First-principles data

| crystal | space group | system | theory | result | experimental value |
|---|---|---|---|---|---|
| chalcopyrite CdSnAs2 | I-42d | -0.8% biaxial strain in the (110) plane | r2SCAN | lowest zone-center optical phonon frequency (negative if imaginary) 43.28 1/cm | - |
| Sn3STe5 | P3m1 | - | rVV10 | lowest zone-center optical phonon frequency (negative if imaginary) -36.65 1/cm | - |
| Mo7 Ti1 | P4/mmm, no. 123 | -1% biaxial strain in the (001) plane | PET-OMat-S (machine-learned potential) | lowest zone-center optical phonon frequency (negative if imaginary) 148.7 1/cm | - |
| Co2B | P63/mmc | - | PBEsol | lowest zone-center optical phonon frequency (negative if imaginary) 105.4 1/cm | - |
| Cu2 Sc3 Zr1 | P4/mmm, no. 123 | +1.2% biaxial strain in the (001) plane | PBEsol | lowest zone-center optical phonon frequency (negative if imaginary) 92.85 1/cm | - |
| Mo10 Ta1 Ti1 | P$\bar{1}$, no. 2 | - | PET-MAD-S 1.6 (machine-learned potential) | lowest zone-center optical phonon frequency (negative if imaginary) 118.4 1/cm | - |
| Pd1 Sb1 Sr1 | P$\bar{6}$m2, no. 187 | +3% uniaxial strain along [1-100], other dimensions held | PET-OMAD-S (machine-learned potential) | lowest zone-center optical phonon frequency (negative if imaginary) 75.72 1/cm | - |
| KAgC2 | P4/mmm | -2.25% biaxial strain in the (110) plane | PBEsol | lowest zone-center optical phonon frequency (negative if imaginary) 63.80 1/cm | - |
| Hf2 N1 | Pnnm, no. 58 | - | PBEsol | lowest zone-center optical phonon frequency (negative if imaginary) 64.30 1/cm | - |
| 4H-ZnS | P6$_3$mc, no. 186 | +4.5% shear strain between [1-100] and [11-20] | r2SCAN | lowest zone-center optical phonon frequency (negative if imaginary) 55.64 1/cm; mean clamped-ion dielectric constant 5.421; zero-frequency electronic refractive index (directional average) 2.328 | unstrained ZnS (cubic, F-43m): refractive index = 2.36 (polycrystal, at 600 nm, CVD, hot isostatically pressed, multispectral grade); unstrained ZnS (phase not stated): electronic permittivity = 5.07 (square of refractive index, labelled sodium D line) |
| Cl6 Cs2 K1 Y1 | Fm$\bar{3}$m, no. 225 | on the lattice of Cs2KScCl6 | PBEsol | lowest zone-center optical phonon frequency (negative if imaginary) -52.28 1/cm; mean clamped-ion dielectric constant 2.794; zero-frequency electronic refractive index (directional average) 1.671; birefringence n$_∥$ − n$_⊥$ relative to the optic axis 0.000 | - |
| ordered AlP$_{0.8}$Sb$_{0.2}$ | I$\bar{4}$, no. 82 | - | PET-OMAD-S (machine-learned potential) | lowest zone-center optical phonon frequency (negative if imaginary) 110.0 1/cm; lattice thermal conductivity at 300 K, averaged over x, y and z 24.01 W/m-K; lattice thermal conductivity κ$_⊥$ (normal to c) at 300 K 24.58 W/m-K; c-axis κ$_{lat}$ at 300 K 22.88 W/m-K; average κ$_L$ at 300 K (isotopically pure) 24.23 W/m-K | - |
| Ga1 K3 O8 P2 | C2/m, no. 12 | - | MACE-MPA-0 (machine-learned potential) | lowest zone-center optical phonon frequency (negative if imaginary) 64.11 1/cm | - |
| Al3 Co2 | I4/mmm, no. 139 | - | PET-OMat-S (machine-learned potential) | lowest zone-center optical phonon frequency (negative if imaginary) 168.5 1/cm | - |
| ordered Ga$_{1.5}$Al$_{0.5}$PN | Amm2, no. 38 | - | r2SCAN | lowest zone-center optical phonon frequency (negative if imaginary) 103.2 1/cm | - |
| Cd5 Mg2 S7 | R3m, no. 160 | - | HSE06 | lowest zone-center optical phonon frequency (negative if imaginary) 24.73 1/cm | - |